r2SCAN run on SiO2N (Imma) finished: formation energy = -2.25 eV atom⁻¹
r²SCAN+rVV10 run on KAg2AcCl6 (P-1) finished: formation energy = -1.90 eV atom⁻¹
r2SCAN run on NaMnPt2O6 (Cmmm) finished: formation energy = -1.12 eV atom⁻¹
r2SCAN run on Co3RhS8 (R-3) finished: formation energy = -0.50 eV atom⁻¹